{"compound": "C6H6IP", "space_group": "P21/m", "method": "HSE06+D3", "shortest P–neighbor distance in the first coordination shell [angstrom]": 1.717, "longest P–X distance (X = first-shell neighbor) [angstrom]": 1.722}